Calculated properties

Ta2Pt3Zn (P4/mmm)
functional: r2SCAN
Ta 5d partial density of states at the Fermi level per eV per Ta atom: 0.70
Pt 5d partial density of states at the Fermi level per eV per Pt atom: 0.27
Zn 3d partial density of states at the Fermi level per eV per Zn atom: 0.005